Computed values

We ran r2SCAN+rVV10 on EuCd2Sb2 in P-3m1, trigonal and found that its bare plasma frequency ωpl is 0.88 eV, its RMS Fermi velocity is 3.59 ×10⁵ m/s, its figure of merit ρ0λ is 250 ×10⁻¹⁶ Ω m², its min. plasma freq. is 0.54 eV, its maximum plasma frequency is 1.01 eV and its product of resistivity and electron mean free path along the most favourable axis is 203 ×10⁻¹⁶ Ω m².
We ran r2SCAN + SOC on ordered Sr0.5Ca0.5S3 in C2, monoclinic and found that its intrinsic Seebeck coefficient at 600 K is 271 μV/K and its intrinsic Seebeck coefficient at 900 K is 241 μV/K.